Simulation summary

Al2SnTe [#122]; r2SCAN and r2SCAN+rVV10 (remark: signs depend on the cell's orientation); ionic contribution to the clamped EO tensor element r63 0.03 pm/V; ionic contribution to the clamped EO tensor element r41 -0.20 pm/V
GeSe2 [#43]; r2SCAN and r2SCAN+rVV10 (remark: signs depend on the cell's orientation); ionic contribution to the clamped EO tensor element r51 1.76 pm/V; ionic contribution to the clamped EO tensor element r13 0.44 pm/V; ionic contribution to the clamped EO tensor element r33 0.89 pm/V; ionic contribution to the clamped EO tensor element r23 -1.03 pm/V; ionic contribution to the clamped EO tensor element r42 -0.67 pm/V
KNa2CuO2 [I4mm]; r2SCAN meta-GGA (remark: signs depend on the cell's orientation); ionic contribution to the clamped EO tensor element r33 -1.52 pm/V; ionic contribution to the clamped EO tensor element r51 0.24 pm/V; ionic contribution to the clamped EO tensor element r13 -0.26 pm/V
Ca3Ti2O7 [Imm2]; r2SCAN meta-GGA (remark: signs depend on the cell's orientation); ionic contribution to the clamped EO tensor element r33 -23.1 pm/V; ionic contribution to the clamped EO tensor element r51 -17.0 pm/V; ionic contribution to the clamped EO tensor element r23 -14.1 pm/V; ionic contribution to the clamped EO tensor element r13 -10.3 pm/V; ionic contribution to the clamped EO tensor element r42 -4.10 pm/V
Ag3S4V [#215]; r2SCAN and r2SCAN+rVV10 (remark: signs depend on the cell's orientation); ionic contribution to the clamped EO tensor element r41 -0.08 pm/V
ordered W0.75Mo0.25Se2 [#187]; r2SCAN and r2SCAN+rVV10 (remark: signs depend on the cell's orientation); ionic contribution to the clamped EO tensor element r22 0.01 pm/V
3R beta-CCuNS [#160]; r2SCAN meta-GGA (remark: signs depend on the cell's orientation); ionic contribution to the clamped EO tensor element r33 -0.92 pm/V; ionic contribution to the clamped EO tensor element r13 0.27 pm/V; ionic contribution to the clamped EO tensor element r51 -0.16 pm/V; ionic contribution to the clamped EO tensor element r22 -1.19 pm/V
Bi2MgTiO6 [R3]; r2SCAN meta-GGA (remark: signs depend on the cell's orientation); ionic contribution to the clamped EO tensor element r33 10.6 pm/V; ionic contribution to the clamped EO tensor element r13 7.13 pm/V; ionic contribution to the clamped EO tensor element r51 4.65 pm/V; ionic contribution to the clamped EO tensor element r11 4.13 pm/V; ionic contribution to the clamped EO tensor element r41 3.73 pm/V; ionic contribution to the clamped EO tensor element r22 3.11 pm/V
Ag2CdSiS4 [Pmn21]; r2SCAN meta-GGA (remark: signs depend on the cell's orientation); ionic contribution to the clamped EO tensor element r33 -1.45 pm/V; ionic contribution to the clamped EO tensor element r23 1.04 pm/V; ionic contribution to the clamped EO tensor element r51 1.10 pm/V; ionic contribution to the clamped EO tensor element r42 0.76 pm/V; ionic contribution to the clamped EO tensor element r13 0.82 pm/V
ScNbNi2Sn2 [R3m]; r2SCAN meta-GGA (remark: signs depend on the cell's orientation); ionic contribution to the clamped EO tensor element r33 0.62 pm/V; ionic contribution to the clamped EO tensor element r22 -0.50 pm/V; ionic contribution to the clamped EO tensor element r13 -0.12 pm/V; ionic contribution to the clamped EO tensor element r51 -0.28 pm/V
AgGaSSe [#24]; r2SCAN meta-GGA (remark: signs depend on the cell's orientation); ionic contribution to the clamped EO tensor element r41 1.49 pm/V; ionic contribution to the clamped EO tensor element r63 1.11 pm/V; ionic contribution to the clamped EO tensor element r52 0.44 pm/V
BaGe6N8 [#44]; r2SCAN meta-GGA (remark: signs depend on the cell's orientation); ionic contribution to the clamped EO tensor element r23 -1.13 pm/V; ionic contribution to the clamped EO tensor element r13 -1.10 pm/V; ionic contribution to the clamped EO tensor element r33 -0.30 pm/V; ionic contribution to the clamped EO tensor element r42 -0.42 pm/V; ionic contribution to the clamped EO tensor element r51 0.14 pm/V